According to r²SCAN, LaMgSi [I4/mmm] has an electrons outside the atoms per formula unit of 0.09.